First-principles data

Formula  Symmetry  Case  Theory  Metastable transition level ε(−2/−3) measured from the VBM [eV]
monoclinic HfO2  P2_1/c  Ba-Sc pair (Ba_Hf–Sc_Hf)  r²SCAN  1.42